Simulation summary

At the r²SCAN level, TiBeP (P63/mmc) shows a unit cell volume (Z = 2) of 71.64 Å³.
At the DFT-LDA level, zinc gallium sulfide (P-42m) shows a unit cell volume of 137.2 Å³, a number of formula units Z of 1 and a volume per atom of 19.60 Å³.
At the MACE-MPA-0 (machine-learned potential) level, ThB6 (Pm-3m) shows a unit cell volume of 69.12 Å³, a number of atoms in the cell of 7 and a volume per atom of 9.874 Å³.
At the r2SCAN+rVV10 level, Cs3Tb2TmS6 (C2/m) shows a unit cell volume (24 atoms) of 682.3 Å³.